| formula | symmetry | functional | result |
|---|---|---|---|
| V2OF5 | P1 | r2SCAN+U | cell volume 100.1 Å³; number of atoms in the cell 8 |
| MgSnF4 | Pmn21 | DFT-LDA | volume of the conventional unit cell 143.6 Å³; number of formula units Z 2 |
| Bi3O3ClF2 | Pmn21 | DFT (PBE) | cell volume V 314.8 Å³; number of formula units Z 2 |
| Cd2HgSe2Te | Cm | HSE06 hybrid DFT | unit cell volume 373.3 Å³; number of formula units Z 2 |
| ordered Si0.5Ge0.5 | P-6m2 | GFN1-xTB (tight binding) | unit cell volume 92.71 Å³; number of atoms in the cell 4; volume per atom 23.18 Å³ |
| InGaF6 | R-3 | r2SCAN meta-GGA | unit cell volume (hexagonal axes) 311.6 Å³; number of formula units Z 3 |
| K2Li2HfSe4 | C2/m | r2SCAN+D3(BJ)-ATM | volume of the unit cell 427.0 Å³; number of atoms in the cell 18 |
| MgSr2Zn | Fm-3m | MACE-MPA-0 (machine-learned potential) | cell volume 533.2 Å³; number of formula units Z 4 |
| LuCuCoAs2 | F222 | DFT (PBEsol) | unit cell volume 310.3 Å³; number of atoms in the cell 20 |
| Sc2V3Si4 | Pnma | r2SCAN meta-GGA | conventional cell volume 534.2 Å³; number of formula units Z 4 |
| GaInN2 | R-3m | DFT (PBE) | volume of the unit cell (hexagonal axes, 12 atoms) 136.4 Å³; volume per atom 11.36 Å³ |
| Pb4SnSe2Te3 | R-3m | r2SCAN meta-GGA | unit cell volume (hexagonal axes) 965.1 Å³; number of formula units Z 3; volume per atom 32.17 Å³ |
| Sc2CoCu | P4/mmm | r2SCAN meta-GGA | conventional cell volume (4 atoms) 65.40 Å³; volume per atom 16.35 Å³ |
| ordered Nb0.4Ta0.6 | C2/m | r2SCAN+SOC | unit cell volume (10 atoms) 180.4 Å³ |
| BAl3P3As | Pmm2 | r2SCAN meta-GGA | unit cell volume 149.5 Å³; number of atoms in the cell 8 |
| Bi3AsSe3Te3 | R3m | BEEF-vdW | cell volume V (hexagonal axes, 30 atoms) 973.0 Å³; volume per atom 32.43 Å³ |
| selenium disulfide | P-3m1 | r2SCAN+D3(BJ) | cell volume 63.05 Å³; number of atoms in the cell 3 |
| Ag2CdHfSe2Te2 | Fmm2 | PET-OMAD-S (machine-learned potential) | unit cell volume 946.6 Å³; number of formula units Z 4 |
| CaMg3Hf4Co6 | Pm | vdW-DF2 | cell volume (Z = 1) 247.3 Å³; volume per atom 17.67 Å³ |
| AlB2-type tantalum diboride | P6/mmm | HSE06 hybrid DFT | unit cell volume (Z = 1) 27.20 Å³; volume per atom 9.065 Å³ |
| HfTiN2 | P-6m2 | DFT (PBEsol) | cell volume V 42.61 Å³; number of formula units Z 1 |
| In3B3N5As | P3m1 | DFT (PBE) | unit-cell volume 148.1 Å³; number of formula units Z 1 |
| YSc3Al4Si4 | Cm | SevenNet-0 (machine-learned potential) | volume of the conventional unit cell 433.7 Å³; number of formula units Z 2 |
| CdZnSeTe | R3m | PET-OMat-S (machine-learned potential) | unit cell volume (hexagonal axes) 356.4 Å³; number of formula units Z 3 |
| Hg2SeS | P-4m2 | Stillinger-Weber (force field) | volume of the unit cell (4 atoms) 106.3 Å³ |
| chalcopyrite copper gallium selenide | - | DFT (PBEsol) | unit cell volume 343.5 Å³; number of atoms in the cell 16; volume per atom 21.47 Å³ |
| GaAl6P7 | I-4m2 | PET-OMat-S (machine-learned potential) | conventional cell volume (28 atoms) 584.8 Å³ |
| BaInIO6 | P312 | DFT (PBE) | unit-cell volume (Z = 1) 150.1 Å³ |
| SrCaNBr | R-3m | PET-OMAD-S+D3(BJ) (machine-learned potential) | unit-cell volume (hexagonal axes) 499.4 Å³; number of formula units Z 6 |
| barium sulphide | Cmcm | r2SCAN meta-GGA | cell volume 246.2 Å³; number of formula units Z 4 |
| rock-salt tin antimonide | - | DFT-LDA | unit cell volume 219.9 Å³; number of formula units Z 4 |
| PdGa | P213 | revTPSS | unit cell volume 116.0 Å³; number of atoms in the cell 8 |